Computed values

At the EAM (force field) level, TaWCo6 [Pmm2] shows a conventional cell volume (8 atoms) of 97.48 Å³.
According to DFT (r2SCAN), HfZrN2 [P4/mmm] has a conventional cell volume of 47.08 Å³, a number of formula units Z of 1 and a volume per atom of 11.77 Å³.
At the DFT (r2SCAN) level, Sr6Ge5N2 [Pmmn] shows a conventional cell volume of 659.4 Å³ and a number of atoms in the cell of 26.
At the DFT (r2SCAN) level, Pd4AlGa3 [Im-3m] shows a conventional cell volume of 230.7 Å³ and a number of formula units Z of 2.